Calculated properties

r²SCAN+rVV10 predicts that Nb2PS10 in P21212 has an elastic constant (C11) of 93.9 GPa, an elastic constant (C12) of 10.0 GPa, an elastic constant (C13) of 12.1 GPa, an elastic constant (C22) of 22.2 GPa, an elastic constant (C23) of 3.2 GPa and an elastic constant (C33) of 21.4 GPa. DFT-r2SCAN predicts that Sc2Au4Zn3 in C2/m, no. 12 has a width of hyperbolic range of 0.00 eV and a mean interband ε2 from 800 to 2500 nm of 46.